DFT results

strontium yttrium uranium phosphide Sr3Y2UP6 [No. 12]; r²SCAN+rVV10; unit cell volume (24 atoms): 605.5 Å³
Al1 H1 Si1 Sr1 [No. 156]; DFT-r2SCAN; volume of the conventional unit cell: 76.56 Å³; number of atoms in the cell: 4; volume per atom: 19.14 Å³
sodium chromium selenide NaCrSe2 [No. 166]; DFT-r2SCAN; unit-cell volume (hexagonal axes, Z = 3): 248.8 Å³
Sr2Ga3Al [P-6m2]; r²SCAN-L; unit-cell volume: 155.4 Å³; number of formula units Z: 1
Cd5S3Se2 [Imm2]; Stillinger-Weber (force field); volume of the conventional unit cell: 518.9 Å³; number of formula units Z: 2; volume per atom: 25.94 Å³
yttrium rhodium osmium sulfide YRhOsS5 [No. 2]; r²SCAN+rVV10; unit cell volume (Z = 10): 1359 Å³; volume per atom: 16.99 Å³
LaCuOS [P4/nmm]; DFT-PBE; unit cell volume (8 atoms): 136.6 Å³; volume per atom: 17.07 Å³
ZnGa2O4 [Imma]; DFT-r2SCAN; volume of the conventional unit cell (28 atoms): 287.3 Å³
CrFeCN [P3m1]; MACE-MPA-0 (machine-learned potential); conventional cell volume: 36.63 Å³; number of atoms in the cell: 4
rubidium hafnium oxide Rb2HfO3 [No. 63]; DFT-r2SCAN; unit cell volume (24 atoms): 463.7 Å³
sodium chromium chloride Na3CrCl6 [No. 163]; DFT-r2SCAN; unit cell volume (Z = 2): 481.9 Å³; volume per atom: 24.10 Å³
Ge3 Si11 [No. 44]; DFT-PBE; cell volume (Z = 2): 590.4 Å³; volume per atom: 21.09 Å³
NaLiBr2 [Pmc21]; DFT-r2SCAN; unit cell volume: 236.6 Å³; number of atoms in the cell: 8; volume per atom: 29.58 Å³
strontium antimonide SrSb3 [No. 12]; HISS; unit cell volume: 541.7 Å³; number of atoms in the cell: 16
W-Ni compound WNi3 [No. 139]; DFT-r2SCAN; cell volume V: 92.69 Å³; number of atoms in the cell: 8; volume per atom: 11.59 Å³
BaAl2Si2 [I4/mmm]; DFT-PBEsol; unit cell volume (10 atoms): 213.1 Å³
Rb6 Se5 Te1 [No. 157]; DFT-r2SCAN; cell volume (12 atoms): 490.6 Å³
Ba-Sr-Mg compound BaSr4Mg [No. 38]; DFT-PBEsol; volume of the unit cell: 564.4 Å³; number of formula units Z: 2
calcium magnesium oxide Ca2MgO3 [No. 164]; PBEsol+D3(BJ); volume of the conventional unit cell: 71.49 Å³; number of formula units Z: 1; volume per atom: 11.92 Å³
RbSc(CN2)2 [R-3m]; DFT-r2SCAN; volume of the conventional unit cell (hexagonal axes): 349.4 Å³; number of formula units Z: 3; volume per atom: 14.56 Å³
cubic cesium hexabromostannate(IV); vdW-DF3-opt2; conventional cell volume (36 atoms): 1245 Å³; volume per atom: 34.57 Å³
Zr-Ti-Au compound ZrTiAu [No. 107]; EAM (force field) (remark: doubtful: it relaxed to a cell whose proportions differ from the given one's by over 8%); unit cell volume: 120.4 Å³; number of atoms in the cell: 6
Zr-Ir-Ga compound ZrIr2Ga [No. 139]; PET-OMat-S (machine-learned potential); volume of the conventional unit cell (Z = 2): 128.8 Å³
Ru5Ni2Pt [Cm]; DFT-r2SCAN; cell volume V (Z = 2): 209.7 Å³